Zn7P10 (Fdd2) / r2SCAN + SOC / undoped Seebeck coefficient with scattering by density of states (900 K) -730 μV/K
RuPtCuAl (Pmmm) / HSE06 / formation energy -0.47 eV per atom